| Crystal | Symmetry | Method | Remark | Result |
|---|---|---|---|---|
| sodium vanadium nitride NaVN₂ | Fd3̄m, cubic | r²SCAN | - | volume of the unit cell (32 atoms) 547.6 Å³ |
| Co2PdAu6 | C2/m | HISS | - | conventional cell volume (18 atoms) 294.2 Å³ |
| Co2TaTe2 | Pnma | r2SCAN+rVV10 | - | conventional cell volume (Z = 8) 790.8 Å³ |
| SrHN | Cmcm | PBEsol | - | unit-cell volume 175.6 Å³; number of formula units Z 4 |
| Na2AgTlCl6 | R3 | r2SCAN+SOC | - | conventional cell volume (hexagonal axes, Z = 3) 754.1 Å³ |
| Gd₂Sr₅Se₄S₄ | Cmmm, orthorhombic | PBE | - | conventional cell volume 883.8 Å³; number of formula units Z 2 |
| W-Ag compound W₅Ag | Cmmm, orthorhombic | PBEsol | - | unit cell volume (12 atoms) 191.1 Å³ |
| Mg₂STe | R3m, rhombohedral | SevenNet-0 (machine-learned potential) | - | volume of the unit cell (hexagonal axes, 12 atoms) 340.4 Å³ |
| RuAsP | Pmn2₁, orthorhombic | PBEsol | - | volume of the conventional unit cell 92.47 Å³; number of formula units Z 2; volume per atom 15.41 Å³ |
| LuP₃O₉ | C222₁, orthorhombic | r²SCAN | - | volume of the unit cell (Z = 4) 638.6 Å³; volume per atom 12.28 Å³ |
| Rb2BaZn2S4 | P-1 | PBEsol | doubtful: it relaxed to a cell whose proportions differ from the given one's by over 8% | cell volume V 253.0 Å³; number of formula units Z 1; volume per atom 28.11 Å³ |
| cesium magnesium phosphide CsMgP | P4/nmm, tetragonal | PBEsol | - | volume of the unit cell 169.2 Å³; number of formula units Z 2 |
| ZrNbO4F | P2221 | r²SCAN | - | cell volume V (Z = 2) 186.6 Å³; volume per atom 13.33 Å³ |
| CrVAs2Cl2 | P-6m2 | rev-vdW-DF2 | - | volume of the conventional unit cell 214.7 Å³; number of formula units Z 2 |
| yttrium scandium selenide YSc₄Se₆ | Cmcm, orthorhombic | r²SCAN | - | conventional cell volume 971.1 Å³; number of atoms in the cell 44 |
| actinium lead selenide Ac₂PbSe | Cmcm, orthorhombic | r2SCAN+rVV10 | - | volume of the conventional unit cell 551.0 Å³; number of atoms in the cell 16; volume per atom 34.44 Å³ |
| Ga₃In₃P₄Sb₂ | P3m1, trigonal | r2SCAN+rVV10 | - | unit cell volume 306.4 Å³; number of atoms in the cell 12 |
| Ge | - | Tersoff (force field) | - | unit cell volume (8 atoms) 181.0 Å³ |
| Sc4BiAs2Te | Cmmm | HSE06 | - | cell volume 371.5 Å³; number of atoms in the cell 16 |
| cesium aluminum selenide CsAlSe₂ | C2/c, monoclinic | SCAN | - | cell volume V (16 atoms) 549.8 Å³; volume per atom 34.36 Å³ |
| sillimanite (Al₂SiO₅) | - | r²SCAN | - | unit cell volume (Z = 4) 332.2 Å³ |
| LiIn2SbTe2 | I-4m2 | PBEsol | - | unit cell volume (12 atoms) 396.5 Å³; volume per atom 33.04 Å³ |
| Al₂MnO₄ spinel | - | PBE | - | unit-cell volume (Z = 8) 563.4 Å³ |
| mercury fluoride HgF₂ | P3̄m1, trigonal | r2SCAN+D4 | - | cell volume V 43.53 Å³; number of atoms in the cell 3 |